{"formula": "RbGaZrCl6", "sg": "P-31c", "xc": "HSE06 hybrid DFT", "calculated energy gap [eV]": 3.63}